According to r²SCAN with HSE06 band edges, Ta4Co5As5 (I-4) has a p-type pinning level above the valence band edge of 0.77 eV and an n-type doping limit (E_CBM − E_F) of -0.06 eV. At the r²SCAN with HSE06 band edges level, K2LiAlH6 (R-3m) shows a p-type pinning level above the valence band edge of 1.54 eV. According to r²SCAN with HSE06 band edges, Na2Te2O5 (sodium ditellurite) (C2/c) has a p-type pinning level above the valence band edge of 0.88 eV and an n-type doping limit (E_CBM − E_F) of 1.37 eV. At the r²SCAN+rVV10 with HSE06 band edges level, BiSb7Te12 (C2/m) shows a p-type pinning level above the valence band edge of -0.49 eV and an n-type doping limit (E_CBM − E_F) of 0.16 eV.